Q: What does DFT (r2SCAN) give for Na9GdSi4S12 [C2, no. 5]?
A: The hole effective mass along a direction 15° from [101] is 2.3 m0, the effective mass of holes in the b direction is 6.1 m0 and the hole effective mass along a direction 26° from [10−1] is 8.7 m0.

Q: What does DD-r²SCANH give for barium incorporated on the cesium sublattice (BaCs) in CsRbZn2P2 [P-3m1, no. 164] (sublattice concentration 1/4) (remark: doubtful)?
A: The net spin magnetic moment per cell is 0.500 Bohr magnetons and the largest local magnetic moment (spin contribution) is 0.022 Bohr magnetons.

Task: estimate the DFT (r2SCAN) result for Ti2PdNiZn2In2 [P-4m2, no. 115] (at the lattice parameters of Zr2PdNiZn2In2).
Answer: average distance from each atom to its closest neighbor 2.791 Å and mean Ti-site bond distance (CN = 14) 2.998 Å

Q: What does DFT (r2SCAN) give for a neutral manganese-site vacancy (VMn) in MnPdNi2 [P4/mmm, no. 123] (vs. pure elements, 32 atoms/cell)?
A: The E_form is 2.68 eV.

Q: What does DFT (r2SCAN) give for Ag2PdCl6 [Pnnm]?
A: The electron effective mass m* is 4.50 m0.

Q: What does DFT (r2SCAN) give for Cr3CoIr4 [I4/mmm, no. 139]?
A: The Co quadrupolar asymmetry parameter η_Q is 0.00.

Task: estimate the DFT (r2SCAN) result for Mg4Pd5Al [P4/mmm].
Answer: absorption cross section per unit volume of a small sphere in water from 400 to 700 nm 32 μm²/μm³ and absorption cross section per unit volume of a small sphere in water from 700 to 1350 nm 3.3 μm²/μm³

Q: What does r²SCAN+rVV10 give for tellurium disulfide [C2, no. 5] (for T = 300 K)?
A: The grain-interior phonon thermal conductivity parallel to a at 100 nm grain size is 0.71 W/(m·K), the single-grain lattice thermal conductivity κ_l (b axis, 100 nm grain) is 1.6 W/(m·K) and the grain-interior phonon thermal conductivity parallel to c at 100 nm grain size is 3.2 W/(m·K).

Task: estimate the DFT (r2SCAN) result for SrCaZn10 [Pmmm].
Answer: real part of the relative permittivity at 633 nm -5.2 and imaginary part of the dielectric function at 633 nm 26

Task: estimate the r²SCAN+U result for CuNi2TeO6 [P1].
Answer: energy above the ground-state hull 31 meV atom⁻¹, mass density 6.37 g cm⁻³ and SOC-corrected formation energy -1.128 eV atom⁻¹

Q: What does r²SCAN+rVV10 give for CsHPo [Amm2]?
A: The shortest H–H distance is 0.75 Å, the shortest Po–Po distance is 3.23 Å and the first-neighbor distance r(Cs–H) is 3.26 Å.

Task: estimate the DFT (r2SCAN) result for RbTiIO6 [P312, no. 149].
Answer: calculated smallest direct gap including spin–orbit coupling (SOC) 2.67 eV

Task: estimate the DFT (r2SCAN) result for La2Zn3In [Fmmm].
Answer: 5d-projected electron count per La site in the occupied bands 2.5, normalized first moment of the occupied La 5d projected density of states about E_F -1.76 eV, 4f-projected electron count per La site in the occupied bands 0.1, normalized first moment of the occupied La 4f projected density of states about E_F -1.11 eV, 3d-projected electron count per Zn site in the occupied bands 9.9 and normalized first moment of the occupied Zn 3d projected density of states about E_F -7.20 eV

Q: What does r²SCAN+U give for FrMo(SO4)2 [P-3, no. 147]?
A: The mean atomic volume is 16.4 Å³ per atom.

Task: estimate the hybrid DFT (HSE06) result for La on Sr's site in Aurivillius-phase SrBi2Ta2O9 [Cmc21] (remark: further charges may be stable).
Answer: (+/0) level relative to the valence band maximum 3.77 eV and (+/0) level's depth below the conduction band minimum 0.00 eV

Task: estimate the r²SCAN with HSE06's shift result for amorphous Ge34Se66 (remark: a learned potential made the glass).
Answer: optical constant n at 1550 nm 2.530

Task: estimate the DFT (r2SCAN) result for ScPd5Au6 [Immm].
Answer: mean atomic volume 16.4 Å³ per atom

Task: estimate the r²SCAN+rVV10 result for amorphous As33Se53S14 (remark: a learned potential made the glass).
Answer: average BEC of As 1.84 e, average BEC of S -1.20 e and average BEC of Se -0.84 e

Q: What does r²SCAN+U give for ZnMnSn2O6 [R3, no. 146] (for T = 600 K)?
A: The frequency below which phonons contribute 50% of κ_L is 60 cm⁻¹ and the frequency below which phonons contribute 90% of κ_L is 182 cm⁻¹.

Q: What does r²SCAN + spin-orbit coupling give for V2CrFe [P4/mmm, no. 123]?
A: The orbital moment of V for c-axis magnetisation is -0.021 Bohr magnetons and the orbital moment μ_L of V for spins parallel to the a axis is -0.022 Bohr magnetons.

Task: estimate the r²SCAN with HSE06 band edges result for the Ga/CdZnTe2 (001) metal-semiconductor junction (remark: this method failed a lab check: a barrier's change between two contacts on one III–V crystal; this method failed a lab check: a barrier's change between two nitrides or other such compounds on Si or Ge).
Answer: n-type barrier height 0.52 eV and p-type barrier height 0.96 eV

Task: estimate the N12 result for Pt3NiS8 [R-3m, no. 166] (remark: doubtful: it includes the strain energy of another functional's geometry).
Answer: E_f -0.23 eV atom⁻¹

Q: What does DFT (r2SCAN) give for SrInAlF6 [P312, no. 149] (remark: elastically unstable)?
A: The mass density is 3.58 g cm⁻³.

Task: estimate the DFT (r2SCAN) result for Y12Ni5In [Immm, no. 71].
Answer: absorption cross section per unit volume of a small sphere in water from 400 to 700 nm 18 μm²/μm³ and absorption cross section per unit volume of a small sphere in water from 700 to 1350 nm 5.2 μm²/μm³

Q: What does DFT (r2SCAN) give for SrMn2C2 [I4/mmm, no. 139]?
A: The density of states at the Fermi level is 0.26 per eV per atom.

Q: What does DFT (r2SCAN) give for CaPdAuGa2 [I-4m2, no. 119]?
A: The ⟨V_Bader⟩(Ca) is 14.4 Å³, the ⟨V_Bader⟩(Pd) is 22.4 Å³, the ⟨V_Bader⟩(Au) is 25.5 Å³ and the ⟨V_Bader⟩(Ga) is 17.9 Å³.

Task: estimate the r²SCAN+U shifted to the HSE06 gap result for defect pyrochlore RbFe2F6.
Answer: calculated offset of the absorption onset above the band gap 0.00 eV, photon energy at which the direct absorption coefficient reaches 10 μm⁻¹ 2.73 eV, α_direct at λ = 589 nm 0.00 per μm and ideal solar cell efficiency η (thickness L = 0.5 μm, direct absorption) 8.0 %

Task: estimate the PET-MAD (a learned potential that was trained on r²SCAN), at its own relaxed structure and not DFT's result for magnesite (magnesium carbonate) [R-3c, no. 167].
Answer: E_f -2.21 eV atom⁻¹
Experimentally, it has a formation enthalpy of -2.3069 eV/atom (298 K).

Task: estimate the DFT-LDA result for epsilon-bismuth oxide (-1.5% (100) biaxial strain).
Answer: energy difference ΔE with respect to the unstrained lattice 2.282 meV atom⁻¹ and mean in-plane stress (negative in compression) -1.468 GPa

Task: estimate the DFT (r2SCAN) result for RbCdPdF6 [Imma, no. 74].
Answer: density of states effective mass for electrons 4.0 m0, effective density of states for electrons at room temperature 2e+20 cm^-3, energy of the next same-spin conduction band above the lowest conduction band 0.07 eV, m_h* 4.0 m0, m_dh* 4.3 m0 and valence band effective density of states N_v at room temperature 2.2e+20 cm^-3

Q: What does DFT (r2SCAN) give for K4Na2TeO6 [P21/c, no. 14]?
A: The ε(0) is 9.2.

Task: estimate the DFT (r2SCAN) result for cadmium hexafluorozirconate [Fm-3m, no. 225].
Answer: modulus of rigidity 23.5 GPa, modulus of elasticity 63.8 GPa, Poisson's ratio ν 0.36, mass density 3.48 g cm⁻³, hydrostatic bulk modulus 74.7 GPa and elastic anisotropy index Aᵁ 8.3